Calculated properties

formula, space group, functional, ρλ along the worst axis [×10⁻¹⁶ Ω m²]
LaRuGa, #62, DFT-r2SCAN, 28.1